First-principles data

Compound & Symmetry & System & Method & Result \\
\hline
ZnMgO$_{2}$ & P$\bar{6}$m2, no. 187 & -2% strain applied along the [1$\bar{1}$00] axis & PBEsol & softest optical mode frequency at q = 0 (negative if unstable) 193.0 cm⁻¹ \\
Co$_{5}$Ta$_{2}$B$_{2}$P & P4/mbm, no. 127 & - & r2SCAN & theoretical density 11.03 g/cc; formation energy with respect to competing phases 110 meV/atom; cohesive energy (E$_{coh}$) 5.93 eV atom⁻¹; Fermi-level density of states 0.36 per eV per atom \\
Mg3ZnO4 & Pm-3m & - & LDA (VWN) & electron effective mass m* 0.28 m₀ \\
V$_{5}$KSe$_{8}$ & C2/m, no. 12 & - & PBEsol & largest atomic magnetic moment 0.80 μ_B; magnetisation μ$_{0M}$ 0.00 T; absolute spin polarisation at the Fermi level 0.0 % \\